Computed values

compound & symmetry & system & functional & result \\
\hline
B2 GaIr & - & - & r2SCAN meta-GGA & single-axis rms displacement u$_{rms}$ (Ir, 0 K) 0.030 angstrom; single-axis rms displacement u$_{rms}$ (Ga, 0 K) 0.038 angstrom \\
rhombohedral tantalum niobium tungsten carbide TaNb$_2$WC$_4$ & R$\bar{3}$m, #166 & R$\bar{3}$m-type order, 40% pairs of dissimilar atoms & MACE-MPA-0 (machine-learned potential) & mean atomic volume 11.1 Å³/atom \\
hexagonal intermetallic PtZn$_2$Ga & P6$_3$/mmc, #194 & - & r2SCAN meta-GGA & formation energy -0.47 eV/atom \\
monoclinic C$_{10}$H$_8$Dy$_2$N$_4$O$_{14}$S & C2/c, #15 & N-site vacancy, 8f site, fractional coordinates 0.11, 0.29, 0.11 & r²SCAN+rVV10 with HSE06 band edges & zero-phonon line energy E$_{ZPL}$ for capture of a hole by the defect with charge -1 3.37 eV; structural relaxation energy after a defect of charge -1 captures a hole 0.86 eV; avg. phonon energy (h⁺ capture at q = -1) 136 meV; classical activation energy for non-radiative capture of a hole by the defect with charge -1 1.83 eV; peak photon energy emitted if hole capture by the -1 charge state is radiative 2.51 eV; 300 K emission peak width (FWHM) for capture of a VBM hole by the -1 charge state 0.81 eV \\
full-Heusler InNi$_2$Zr & - & - & r2SCAN meta-GGA & phonon free energy F$_{ph}$(50 K) 26 meV/atom; phonon free energy F$_{ph}$(100 K) 21 meV/atom; phonon free energy F$_{ph}$(200 K) 0.0 meV/atom; phonon free energy F$_{ph}$(298 K) -33 meV/atom; phonon free energy F$_{ph}$(600 K) -177 meV/atom; phonon free energy F$_{ph}$(1000 K) -429 meV/atom \\
cubic LuS(100)/hexagonal CaIn$_2$P$_2$(10$\bar{1}$0) junction & - & - & r²SCAN+rVV10 & shortest nearest-neighbour distance across the interface 2.71 angstrom; interfacial dipole energy -1.10 eV \\
BaNiO₂ & Cmcm & +1.6% equibiaxial strain in (100) & HSE06 hybrid DFT & theoretical bandgap energy 2.98 eV \\
orthorhombic intermetallic Ba$_4$Pd$_3$Cu & Pmm2, #25 & - & r2SCAN meta-GGA & a 4.466 angstrom; length of lattice vector b 4.670 angstrom; cell parameter along the c axis 11.94 angstrom \\